[r2SCAN meta-GGA] Ta3ScN6 in C2, #5: D_calc = 8.94 g/cc, formation energy ΔEcp relative to the most competing phases = 83 meV atom⁻¹, energy of cohesion = 7.03 eV atom⁻¹
[r2SCAN meta-GGA] Pt2Ti2GeSi in P-4m2, #115: D_calc = 9.45 g/cc, energy of cohesion = 5.90 eV atom⁻¹
[rev-vdW-DF2] PtBa in P63/mmc, #194: D_calc = 9.16 g/cc, formation energy ΔEcp relative to the most competing phases = -23 meV atom⁻¹, total DOS at the Fermi energy = 0.25 per eV per atom
[r2SCAN meta-GGA] GaO in Pnnm: D_calc = 4.61 g/cc, formation energy ΔEcp relative to the most competing phases = 37 meV atom⁻¹, energy of cohesion = 4.57 eV atom⁻¹
[r2SCAN meta-GGA] V3CaO6 in P42/nmc, #137: D_calc = 4.66 g/cc, formation energy ΔEcp relative to the most competing phases = 37 meV atom⁻¹, energy of cohesion = 6.12 eV atom⁻¹, total DOS at the Fermi energy = 0.34 per eV per atom
[r2SCAN meta-GGA] AuSn in Fddd (remark: elastically unstable): D_calc = 11.7 g/cc [lab value: AuSn (P63/mmc): density = 11.833 g/cm³ (287.8 K, specific gravity of alloy at this composition)]
[r2SCAN+rVV10] TcClF3 in P-421m: D_calc = 4.07 g/cc, formation energy ΔEcp relative to the most competing phases = 20 meV atom⁻¹, energy of cohesion = 4.16 eV atom⁻¹
[r2SCAN meta-GGA] Rh3ErSi2 in P63/mmc, #194: D_calc = 9.48 g/cc, total DOS at the Fermi energy = 0.204 per eV per atom